Compound; Symmetry; System; Method; Remark; Result
PtZrGe; Pnma; n-type carriers; HSE06+SOC; -; "S at carrier concentration 1e+18 cm⁻³ and T = 300 K -25 μV/K; S at carrier concentration 1e+19 cm⁻³ and T = 300 K -27 μV/K; S at carrier concentration 1e+20 cm⁻³ and T = 300 K -35 μV/K; S at carrier concentration 1e+21 cm⁻³ and T = 300 K -21 μV/K"
AlSr2O3F; P4/nmm; n-type carriers; r²SCAN+SOC; -; "S at carrier concentration 1e+18 cm⁻³ and T = 300 K -419 μV/K; S at carrier concentration 1e+19 cm⁻³ and T = 300 K -228 μV/K; S at carrier concentration 1e+20 cm⁻³ and T = 300 K -82 μV/K; S at carrier concentration 1e+21 cm⁻³ and T = 300 K -24 μV/K"
alpha-(UO2)2(C2O4)(OH)2·2H2O; -; n-type carriers; r²SCAN+SOC; The electrons are so heavy that they may hop rather than move in bands, which the calculation assumes; "S at carrier concentration 1e+18 cm⁻³ and T = 300 K -834 μV/K; S at carrier concentration 1e+19 cm⁻³ and T = 300 K -636 μV/K; S at carrier concentration 1e+20 cm⁻³ and T = 300 K -437 μV/K; S at carrier concentration 1e+21 cm⁻³ and T = 300 K -234 μV/K"
Co2ZnSe4; Fd-3m; p-type carriers; r²SCAN+SOC; The undoped crystal's own electrons and holes change the coefficient by 10 μV/K or more up to 10¹⁸ per cm³ at 300 K, up to 10²⁰ at 600 K and up to 10²⁰ at 900 K, and the second set's often at heavier doping and lower temperature too. Those values, of which some even have their sign reversed, hang on the gap, and on giving electrons and holes the same relaxation time. r2SCAN usually makes a gap too narrow. HSE06 gives these bands a gap of 0.91 eV; "S at carrier concentration 1e+18 cm⁻³ and T = 300 K 541 μV/K; S at carrier concentration 1e+19 cm⁻³ and T = 300 K 407 μV/K; S at carrier concentration 1e+20 cm⁻³ and T = 300 K 213 μV/K; S at carrier concentration 1e+21 cm⁻³ and T = 300 K 56 μV/K"
PtP2S6; C2; holes; r²SCAN+SOC; The undoped crystal's own electrons and holes change the coefficient by 10 μV/K or more up to 10¹⁸ per cm³ at 900 K, and the second set's often at heavier doping and lower temperature too. Those values hang on the gap, and on giving electrons and holes the same relaxation time. r2SCAN usually makes a gap too narrow. HSE06 gives these bands a gap of 1.85 eV; "S at carrier concentration 1e+18 cm⁻³ and T = 300 K 568 μV/K; S at carrier concentration 1e+19 cm⁻³ and T = 300 K 372 μV/K; S at carrier concentration 1e+20 cm⁻³ and T = 300 K 193 μV/K; S at carrier concentration 1e+21 cm⁻³ and T = 300 K 88 μV/K"
CaSr2O3; P-3m1; n-type carriers; HSE06+SOC; -; "S at carrier concentration 1e+18 cm⁻³ and T = 300 K -519 μV/K; S at carrier concentration 1e+19 cm⁻³ and T = 300 K -322 μV/K; S at carrier concentration 1e+20 cm⁻³ and T = 300 K -142 μV/K; S at carrier concentration 1e+21 cm⁻³ and T = 300 K -36 μV/K"
PbS; Cmcm; holes; HSE06+SOC; -; "S at carrier concentration 1e+18 cm⁻³ and T = 300 K 421 μV/K; S at carrier concentration 1e+19 cm⁻³ and T = 300 K 236 μV/K; S at carrier concentration 1e+20 cm⁻³ and T = 300 K 110 μV/K; S at carrier concentration 1e+21 cm⁻³ and T = 300 K 33 μV/K"
SnCdSbP; Cc; n-type carriers; r²SCAN+SOC; The undoped crystal's own electrons and holes change the coefficient by 10 μV/K or more up to 10¹⁸ per cm³ at 600 K and up to 10¹⁸ at 900 K, and the second set's often at heavier doping and lower temperature too. Those values hang on the gap, and on giving electrons and holes the same relaxation time. r2SCAN usually makes a gap too narrow. HSE06 gives these bands a gap of 0.56 eV; "S at carrier concentration 1e+18 cm⁻³ and T = 300 K -115 μV/K; S at carrier concentration 1e+19 cm⁻³ and T = 300 K -40 μV/K"
SrAu2F8; I422; holes; r²SCAN+SOC; The holes are so heavy that they may hop rather than move in bands, which the calculation assumes; "S at carrier concentration 1e+18 cm⁻³ and T = 300 K 800 μV/K; S at carrier concentration 1e+19 cm⁻³ and T = 300 K 601 μV/K; S at carrier concentration 1e+20 cm⁻³ and T = 300 K 404 μV/K; S at carrier concentration 1e+21 cm⁻³ and T = 300 K 215 μV/K"
Ca2N2F; C2/c; n-type carriers; r²SCAN+SOC; The undoped crystal's own electrons and holes change the coefficient by 10 μV/K or more up to 10²¹ per cm³ at 300 K, up to 10²¹ at 600 K and up to 10²¹ at 900 K, and the second set's often at heavier doping and lower temperature too. Those values, of which some even have their sign reversed, hang on the overlap, and on giving electrons and holes the same relaxation time. r2SCAN can close a real gap. HSE06 gives these bands no gap; "S at carrier concentration 1e+18 cm⁻³ and T = 300 K -1 μV/K; S at carrier concentration 1e+19 cm⁻³ and T = 300 K -1 μV/K; S at carrier concentration 1e+20 cm⁻³ and T = 300 K 0 μV/K; S at carrier concentration 1e+21 cm⁻³ and T = 300 K 1 μV/K"
Mg2(PO4)Cl; Pna21; electrons; r²SCAN+SOC; -; "S at carrier concentration 1e+18 cm⁻³ and T = 300 K -385 μV/K; S at carrier concentration 1e+19 cm⁻³ and T = 300 K -196 μV/K; S at carrier concentration 1e+20 cm⁻³ and T = 300 K -60 μV/K"
RhSeF; P3m1; n-type carriers; r²SCAN+SOC; The undoped crystal's own electrons and holes change the coefficient by 10 μV/K or more up to 10¹⁸ per cm³ at 900 K, and the second set's often at heavier doping and lower temperature too. Those values hang on the gap, and on giving electrons and holes the same relaxation time. r2SCAN usually makes a gap too narrow. HSE06 gives these bands a gap of 1.67 eV; "S at carrier concentration 1e+18 cm⁻³ and T = 300 K -533 μV/K; S at carrier concentration 1e+19 cm⁻³ and T = 300 K -338 μV/K; S at carrier concentration 1e+20 cm⁻³ and T = 300 K -167 μV/K; S at carrier concentration 1e+21 cm⁻³ and T = 300 K -70 μV/K"
Ba3Sb2O6; P-1; n-type carriers; r²SCAN+SOC; -; "S at carrier concentration 1e+18 cm⁻³ and T = 300 K -652 μV/K; S at carrier concentration 1e+19 cm⁻³ and T = 300 K -454 μV/K; S at carrier concentration 1e+20 cm⁻³ and T = 300 K -256 μV/K; S at carrier concentration 1e+21 cm⁻³ and T = 300 K -61 μV/K"
In2BP3O12; P6_3/m; n-type carriers; r²SCAN+SOC; -; "S at carrier concentration 1e+18 cm⁻³ and T = 300 K -420 μV/K; S at carrier concentration 1e+19 cm⁻³ and T = 300 K -228 μV/K; S at carrier concentration 1e+20 cm⁻³ and T = 300 K -76 μV/K"
Li2GeO3; Cmc2_1; n-type carriers; HSE06+SOC; -; "S at carrier concentration 1e+18 cm⁻³ and T = 300 K -411 μV/K; S at carrier concentration 1e+19 cm⁻³ and T = 300 K -220 μV/K; S at carrier concentration 1e+20 cm⁻³ and T = 300 K -72 μV/K"
AgPSe; Pnma; n-type carriers; r²SCAN+SOC; The undoped crystal's own electrons and holes change the coefficient by 10 μV/K or more up to 10²⁰ per cm³ at 300 K, up to 10²¹ at 600 K and up to 10²¹ at 900 K, and the second set's often at heavier doping and lower temperature too. Those values hang on the overlap, and on giving electrons and holes the same relaxation time. r2SCAN can close a real gap; "S at carrier concentration 1e+18 cm⁻³ and T = 300 K -33 μV/K; S at carrier concentration 1e+19 cm⁻³ and T = 300 K -34 μV/K; S at carrier concentration 1e+20 cm⁻³ and T = 300 K -40 μV/K; S at carrier concentration 1e+21 cm⁻³ and T = 300 K -32 μV/K"